{"formula": "Na2ZnH2Te", "sg": "Pmmn", "xc": "r2SCAN+rVV10", "magnetic moment [μB/formula unit]": 0.00}
{"formula": "Cu3 F3 O4 P1", "sg": "R3", "xc": "r2SCAN+U", "net magnetic moment [μB per formula unit]": 0.00}
{"formula": "Ba1 O6 Sr1 Zr2", "sg": "I4mm", "xc": "DFT-HSE06", "magnetic moment [μB/formula unit]": 0.00}
{"formula": "Cr5 Li2 O16 P4", "sg": "P-1", "xc": "r2SCAN+U", "total magnetic moment [μB per formula unit]": 0.00}
{"formula": "BaAgP", "sg": "P63/mmc", "xc": "DFT-r2SCAN", "net moment [μB/formula unit]": 0.00}
{"formula": "sodium tetrafluoroantimonate(III)", "sg": "P21/c", "xc": "r2SCAN+rVV10", "total magnetization per formula unit [Bohr magnetons]": 0.00}
{"formula": "Ba3 Bi3 Pt2", "sg": "Cmcm", "xc": "r2SCAN+rVV10", "net magnetic moment [μB per formula unit]": 0.00}
{"formula": "L21 ScCo2Sn", "xc": "HISS", "remark": "other calculations of this phase find no net moment", "total spin moment per formula unit [μB]": 3.24}